In7Ga24SbP32 (P-43m) was studied in r²SCANh, where its unit-cell volume (Z = 1) equals 1382 Å³. monoclinic BiAsSeTe2 (P2/m) was studied in DFT-LDA, where its unit-cell volume (Z = 2) equals 285.7 Å³. Dy2FeSi2 (C2/m) was studied in DFT (PBE), where its unit-cell volume equals 377.2 Å³ and its number of formula units Z equals 4. Within MACE-MPA-0 (machine-learned potential), trigonal VW2Mo3C6 (P3m1) is found to have a unit-cell volume (12 atoms) of 121.4 Å³.